PBEsol+DMFT gives Hf$_3$Pd$_2$Al$_3$ (space group P$\bar{6}$2m) (-2% uniaxial strain along [1-100]) an electronic heat capacity coefficient γ of 11.096 mJ/(mol K²).

PBEsol+DMFT predicts that FeCuS (space group P4/nmm) has an electronic heat capacity coefficient γ of 4.524 mJ/(mol K²).

PBEsol+DMFT predicts that Sr$_2$Rh$_2$GeSi (space group P4mm) has an electronic heat capacity coefficient γ of 7.146 mJ/(mol K²).

PBEsol+DMFT predicts that FeCoMn (space group Pnma) has an electronic heat capacity coefficient γ of 14.331 mJ/(mol K²).

PBEsol+DMFT gives SiCo$_3$Ge$_2$ (space group P6/mmm) an electronic heat capacity coefficient γ of 6.888 mJ/(mol K²).

PBEsol+DMFT predicts that YNiAs (space group Cmcm) has an electronic heat capacity coefficient γ of 2.919 mJ/(mol K²).

PBEsol+DMFT gives CrCo$_5$Ga$_4$ (110) (space group P4/mmm) (4.0 Å film) an electronic heat capacity coefficient γ of 102.2 mJ/(mol K²).

PBEsol+DMFT gives NiTaF$_6$ (space group Fm$\bar{3}$m) an electronic heat capacity coefficient γ of 84.48 mJ/(mol K²).

PBEsol+DMFT gives TiSnPt$_2$S$_8$ (space group P2/m) an electronic heat capacity coefficient γ of 3.95 mJ/(mol K²).

PBEsol+DMFT predicts that a slab model of the (100) surface of Sr$_2$IrO$_3$ (about 7 Å thick (on the ordered crystal's own axes), with Rh for the outermost Ir) has an electronic heat capacity coefficient γ of 3.732 mJ/(mol K²).

PBEsol+DMFT gives WRu$_4$NiAl$_2$ (space group R$\bar{3}$m) (+2.4% biaxial strain in the (10-10) plane) an electronic heat capacity coefficient γ of 17.200 mJ/(mol K²).

PBEsol+DMFT gives Y$_2$Fe$_3$CoGe$_4$ (space group C222) an electronic heat capacity coefficient γ of 27.68 mJ/(mol K²).

PBEsol+DMFT gives La$_2$CoIn (space group Cmcm) an electronic heat capacity coefficient γ of 8.096 mJ/(mol K²).

PBEsol+DMFT gives the (110) surface of TiFeCoSn (space group F-43m) (6.3 Å film) an electronic heat capacity coefficient γ of 45.76 mJ/(mol K²).

PBEsol+DMFT gives VMnFeGa (space group P4$_2$/mmc) an electronic heat capacity coefficient γ of 20.124 mJ/(mol K²).

PBEsol+DMFT predicts that FeCo$_2$Ge$_4$ (space group C2/m) (+2.4% biaxial strain in the (001) plane) has an electronic heat capacity coefficient γ of 24.563 mJ/(mol K²).